Simulation summary

1. ordered Ba$_{1.5}$Ca$_{1.5}$SbN (P6$_{3}$/mmc): r²SCAN+rVV10 cell volume V 547.0 Å³, number of atoms in the cell 20
2. hexagonal Na$_{3}$Sb (P6$_{3}$/mmc): r²SCAN+rVV10 volume of the conventional unit cell 230.0 Å³, number of atoms in the cell 8
3. Na$_{6}$ZnO$_{4}$ (P6$_{3}$mc): DFT (r2SCAN) unit cell volume (Z = 2) 284.9 Å³, volume per atom 12.95 Å³
4. Ti$_{3}$Mo$_{4}$ (C2/m): DFT (PBE) unit-cell volume (Z = 2) 223.5 Å³
5. Y$_{3}$BiCl$_{12}$ (Im-3m): DFT (PBEsol) cell volume 1165 Å³, number of atoms in the cell 32
6. BiCrO3 (C2/c): r²SCAN+U volume of the unit cell (40 atoms) 476.4 Å³
7. AgAu$_{2}$TlTiS$_{4}$ (P-42m): DFT (r2SCAN) unit cell volume (Z = 1) 227.2 Å³
8. Sc2Ti4Sn3C3 (C2/c): DFT (r2SCAN) unit-cell volume 761.8 Å³, number of atoms in the cell 48
9. tetragonal PtS: vdW-DF-cx conventional cell volume 73.92 Å³, number of formula units Z 2
10. PbSiC$_{2}$ (Amm2): PET-MAD-S 1.6 (machine-learned potential) volume of the unit cell 252.0 Å³, number of atoms in the cell 16
11. ordered Mo$_{0.5}$W$_{0.5}$Te$_{2}$ (P-6m2): rev-vdW-DF2 conventional cell volume 152.4 Å³, number of atoms in the cell 6
12. YAgSeS (P3m1): HSEsol unit-cell volume 287.8 Å³, number of formula units Z 3, volume per atom 23.98 Å³
13. Ti$_{2}$NiCN$_{2}$ (P3m1): DFT (PBEsol) unit cell volume 58.72 Å³, number of atoms in the cell 6
14. CsBiF$_{6}$ (R-3): hybrid DFT (HSE06) conventional cell volume (hexagonal axes, 24 atoms) 492.7 Å³, volume per atom 20.53 Å³
15. SrGa6 (P4/mmm): DFT (r2SCAN) cell volume V (Z = 1) 145.9 Å³, volume per atom 20.85 Å³
16. B20 PtAl: DFT (PBEsol) cell volume (8 atoms) 115.4 Å³